{"formula": "AuBa₂O₃", "sg": "C2/m, #12", "xc": "DFT (r2SCAN)", "electron density-of-states effective mass [m0]": 0.97, "electron effective mass in the lightest direction [m0]": 0.36, "electron effective mass in the heaviest direction [m0]": 1.47, "interband spacing to the next-higher band at the electron band edge [eV]": 0.61, "DOS effective mass m_d* for holes [m0]": 3.51, "hole effective mass in the lightest direction [m0]": 0.17}